According to r2SCAN meta-GGA, Ru4ZnP2 [Pnma] has a modulus of rigidity of 95 GPa and a Young modulus of 253 GPa.
According to r2SCAN meta-GGA, MgFe₂Pd₉ [P4/mmm] has a modulus of rigidity of 59.6 GPa, a Young modulus of 160 GPa, a ν of 0.34, a theoretical density of 10.3 g/cm^3, a bulk modulus of 168 GPa and an A^U of 1.1.
According to r2SCAN meta-GGA, FeRuRh₆ [P4/mmm] has a modulus of rigidity of 155 GPa, a Young modulus of 390 GPa, a ν of 0.26, a theoretical density of 11.8 g/cm^3, a bulk modulus of 268 GPa and an A^U of 0.30.
When SnTaS2 (P63/mmc) is measured, the density is 7.31 g/cm³ (density from cell, neutron powder diffraction). According to r2SCAN meta-GGA, SnTaS₂ [P-6m2] has a modulus of rigidity of 33.1 GPa, a Young modulus of 87.2 GPa, a ν of 0.32, a theoretical density of 7.19 g/cm^3, a bulk modulus of 79.8 GPa and an A^U of 5.4.
According to r2SCAN+rVV10, Bi4Te5Se [C2/m] has a modulus of rigidity of 18.1 GPa, a Young modulus of 45.5 GPa, a ν of 0.25, a theoretical density of 7.37 g/cm^3, a bulk modulus of 29.4 GPa and an A^U of 0.97.
According to r2SCAN+rVV10, CsAgCdTe2 [I-4m2] has a modulus of rigidity of 9.6 GPa, a Young modulus of 25.7 GPa, a ν of 0.33, a theoretical density of 6.10 g/cm^3, a bulk modulus of 25.2 GPa and an A^U of 1.1.
According to r2SCAN+rVV10, C₁₃H₁₄Br₂Ti [C2/c] has a modulus of rigidity of 5.0 GPa, a Young modulus of 13.0 GPa, a ν of 0.31, a theoretical density of 2.00 g/cm^3, a bulk modulus of 11.4 GPa and an A^U of 1.9.
At the r2SCAN meta-GGA level, Pd₂PtAl [Fmmm] shows a modulus of rigidity of 48.7 GPa, a Young modulus of 135 GPa, a ν of 0.38, a theoretical density of 12.3 g/cm^3, a bulk modulus of 192 GPa and an A^U of 2.1.